CoV(PO4)2 (P21/m) | r2SCAN+U | magnetic moment per atom 0.00 μ_B/atom
LiGdMgSiO4F2 (I41/acd) | an estimate of Ce³⁺'s light (r2SCAN+U ΔSCF and a learned potential's force constants) (remark: in a strongly distorted host) | estimated Ce³⁺ Stokes shift 0.36 eV | estimated FWHM of each of the two Ce³⁺ emission bands at room temperature 249 meV